Calculated properties

## CaAgZn (space group Pnma, no. 62)
DFT (r2SCAN) results
K0: 53 GPa

## NiPtSnO6 (space group P42nm, no. 102)
r2SCAN+U results
net magnetization: 0.00 μ_B/atom

## MgZn3Te4 (space group Pm, no. 6)
r2SCAN+D3(BJ)-ATM results
cell volume per atom: 29.4 Å³/atom

## Fe3Rh2 (space group R-3m, no. 166)
DFT (r2SCAN) results
G: 93 GPa
E: 241 GPa

## Mg2ZnAs2 (space group P3m1, no. 156)
MPB, on r2SCAN with the gap of HSE06 results
remark: the shortest wavelength that was tried
min. wavelength for anomalous dispersion (negative β2) in a waveguide: 1214 nm

## F-43m TmNiSb(110)/P21/m ZrSe3(001) interface
r2SCAN+rVV10 results
interfacial work of separation: 1.12 J/m2
d_min (film–substrate): 2.43 Å
potential step due to the interface dipole: -1.02 eV

## C24H26Br2Si2 (space group P-1, no. 2)
r2SCAN+rVV10 results
E_above_hull: 214 meV per atom
crystal binding energy relative to isolated atoms: 4.78 eV atom⁻¹
volumetric mass density: 1.48 g cm⁻³

## GeSi3 (space group P-4m2, no. 115), Sb atom occupying a Ge lattice site (Sb_Ge)
r2SCAN with HSE06 band edges results
remark: further charges may be stable
(+/0) charge transition level above the VBM: 0.90 eV
(+/0) charge transition level below the CBM: 0.03 eV

## Zr2ON2 (space group P1)
r2SCAN shifted to the HSE06 gap results
n(0): 2.57
ε_inf: 6.59
RI at 589 nm: 2.70
Δn (long-wavelength limit): 0.039
double refraction for 589 nm light: 0.048
Abbe coefficient: 16

## Sc2CuAl (space group P4/mmm, no. 123)
DFT (r2SCAN) results
Re εr at 633 nm wavelength: -1.0
absorptive part ε2 of the complex permittivity for 633 nm light: 21

## YMgGa2 (space group P4/mmm, no. 123)
DFT (r2SCAN) results
reflectivity at 450 nm: 67 %
reflectivity at 550 nm: 69 %
reflectivity at 633 nm: 68 %
reflectivity at 650 nm: 67 %

## F-43m BeS(110)/P42/mnm SnO2(101), lattice match 3
r2SCAN+rVV10 with HSE06 band edges results
valence band lineup (film measured from the substrate): 1.46 eV
conduction band lineup (film measured from the substrate): 2.69 eV

## TaFe2 (space group Fd-3m)
rMS-RPBEl results
net magnetization: 0.93 μ_B/atom

## TiBi (space group P63/mmc, no. 194)
DFT (r2SCAN) results
formation energy per atom: -0.22 eV atom⁻¹

## Fm-3m Pt(100)/Cmcm Pd3Te2(010) interface
r2SCAN+rVV10 results
interfacial work of separation: 3.06 J/m2
d_min (film–substrate): 2.56 Å
ΔΦ (film relative to the substrate): 1.06 eV

## Mg6Pd2Ag (space group P-3m1, no. 164)
DFT (r2SCAN) results
main component Vzz of the EFG tensor at Pd: -0.96 ×10²¹ V/m²
η of the EFG at Pd: 0.00
magnitude of CQ(Pd): 15.3 MHz
position of the highest-frequency peak in the palladium NQR spectrum: 4.60 MHz
main component Vzz of the EFG tensor at Ag: 1.25 ×10²¹ V/m²
η of the EFG at Ag: 0.00

## LaVSe3 (space group Pnma, no. 62)
DFT (r2SCAN) results
barycentre of the filled part of the Se 4p band referenced to the valence band edge Ev: -3.02 eV

## AuPO4 (space group I-4)
HLE16 results
average electron effective mass: 2.46 m_e

## ScCo2Al (space group Fm-3m, no. 225)
DFT (r2SCAN) results
average atomic basin volume of scandium from Bader analysis: 9.4 Å³
average atomic basin volume of cobalt from Bader analysis: 17.6 Å³
average atomic basin volume of aluminum from Bader analysis: 8.0 Å³

## NaAg2ScCl6 (space group R3)
hybrid DFT (HSE06) results
cell volume per atom: 24.6 Å³/atom

## La3Sb2Se3 (space group P4/nmm)
DFT (r2SCAN) results
net magnetization: 0.00 μ_B/atom

## BaBiSe2F (space group P4/nmm, no. 129), conduction electrons
r2SCAN with spin–orbit coupling results
remark: The undoped crystal's own electrons and holes change the coefficient by 10 μV/K or more up to 10¹⁹ per cm³ at 600 K and up to 10¹⁹ at 900 K, and the second set's often at heavier doping and lower temperature too. Those values hang on the gap, and on giving electrons and holes the same relaxation time. r2SCAN usually makes a gap too narrow. HSE06 gives these bands a gap of 0.54 eV
thermoelectric power (TEP) at 300 K with doping of 1e+18 per cubic centimetre: -456 μV K⁻¹
thermoelectric power (TEP) at 300 K with doping of 1e+19 per cubic centimetre: -259 μV K⁻¹
thermoelectric power (TEP) at 300 K with doping of 1e+20 per cubic centimetre: -81 μV K⁻¹
thermoelectric power (TEP) at 300 K with doping of 1e+21 per cubic centimetre: -23 μV K⁻¹

## Eu11Zn6As12 (space group C2/m, no. 12)
r2SCAN+rVV10 results
magnetisation μ0M: 1.29 T
spin polarization at EF: 71 %

## Sr1.5Ba1.5V2O8 (space group R-3m, no. 166), random mixed crystal
DFT (r2SCAN) results
cell volume per atom: 15.0 Å³/atom

## double perovskite Sr2CuIrO6
hybrid DFT (HSE06) results
computed bandgap energy: 1.77 eV

## Fm-3m TiN(100)/Fm-3m TaC(100) interface
r2SCAN+rVV10 results
interfacial work of separation: 1.12 J/m2
d_min (film–substrate): 2.25 Å
ΔΦ (film relative to the substrate): -0.732 eV

## NaGeSbO5 (space group C2/c), at 600 K
DFT (r2SCAN) results
lattice thermal conductivity: 2.0 W m⁻¹ K⁻¹
κL (isotopically pure): 2.0 W m⁻¹ K⁻¹
lattice contribution to the thermal conductivity with 100 nm grains: 1.8 W m⁻¹ K⁻¹
lattice thermal diffusivity (D_lat): 0.66 mm²/s
CV per unit volume: 3.06 MJ/(m³ K)
heat-capacity-weighted anharmonic linewidth (% of frequency): 7.7

## Pb2HgO2I2 (space group C2/m, no. 12)
r2SCAN+rVV10 results
one-dimensional r.m.s. amplitude of vibration of lead atoms at 0 K: 0.038 Å
one-dimensional r.m.s. amplitude of vibration of mercury atoms at 0 K: 0.038 Å
one-dimensional r.m.s. amplitude of vibration of oxygen atoms at 0 K: 0.061 Å
one-dimensional r.m.s. amplitude of vibration of iodine atoms at 0 K: 0.046 Å

## ZrAgAuZn (space group F-43m, no. 216)
DFT (r2SCAN) results
wavelength of the dip in reflectivity: 580 nm
R at the reflectance dip: 46 %

## Mo2Al (space group Cmcm, no. 63)
PET-OMat-S (machine-learned potential) results
lowest zone-center optical phonon frequency (negative if imaginary): 105.2 cm⁻¹

## CoN (space group F-43m), -3% uniaxial strain along [110]
PET-OMAD-S (machine-learned potential) results
energy difference ΔE with respect to the unstrained lattice: 2.831 meV per atom
uniaxial stress (tension positive): -3.615 GPa

## Ta2AuAl (space group Pmmm, no. 47)
DFT (r2SCAN) results
DOS at the Fermi level: 0.47 per eV per atom